Calculated properties

When Zn2MgO3 (Imm2) is calculated with r²SCAN, the average vibrational frequency of the magnesium atoms is 361 cm-1, the average vibrational frequency of the zinc atoms is 185 cm-1 and the average vibrational frequency of the oxygen atoms is 453 cm-1.

When CrGa2InS6 (C2/c) is calculated with r²SCAN shifted to the HSE06 gap, the static index of refraction (electronic only) is 2.62, the high-frequency dielectric constant is 6.88, the index of refraction n for 589 nm light is 2.89, the birefringence in the long-wavelength limit is 0.043, the birefringence (λ = 589 nm) is 0.061 and the photon energy at which the direct absorption coefficient reaches 1 μm⁻¹ is 2.29 eV.

When a 2D sheet of NbS2H (R3m) (1 layer) is calculated with DFT-LDA, the surface electron affinity χ is 4.54 eV.

We ran PBEsol+DMFT on PtCo4Ge4 (I4/mmm) and found that its largest persistent d-electron local moment in the paramagnet is 0.399 μ_B, its maximum equal-time d-shell moment is 1.489 μ_B and its quasiparticle mass enhancement factor m*/mb is 1.723.

We ran HSE on PuMn2Ac3N6 (C2/m) and found that its calculated Eg^dir is 0.76 eV.

When Mn4ScGe6 (I-42m) is calculated with r²SCAN, the zz component of the Sc electric-field-gradient tensor in its principal axis system is 3.69 ×10²¹ V/m², the Sc-site field-gradient asymmetry parameter is 0.18, the Sc NQCC (absolute value) is 19.6 MHz, the Sc NQR frequency ν_NQR (highest line) is 4.19 MHz, the zz component of the Mn electric-field-gradient tensor in its principal axis system is -4.94 ×10²¹ V/m² and the Mn-site field-gradient asymmetry parameter is 0.52.

When Rb3NaW2O8 (P-3m1) is calculated with r²SCAN, the per-atom electron population of the occupied Rb(4p) states is 6.0, the occupied Rb 4p band center relative to the valence band maximum is -8.23 eV, the per-atom electron population of the occupied W(5d) states is 3.2, the occupied W 5d band center relative to the valence band maximum is -2.90 eV, the per-atom electron population of the occupied O(2p) states is 4.9 and the occupied O 2p band center relative to the valence band maximum is -1.37 eV.

When AuK2O2 (I4/mmm) is calculated with r²SCAN, the conduction-band density-of-states effective mass is 10 m_e, the conduction band effective density of states Nc at 300 K is 8.3e+20 per cm³, the energy separation to the next conduction band of the same spin is 2.61 eV, the mh* is 5.5 m_e, the valence-band density-of-states effective mass is 5.1 m_e and the effective density of states in the valence band at 300 K is 2.9e+20 per cm³.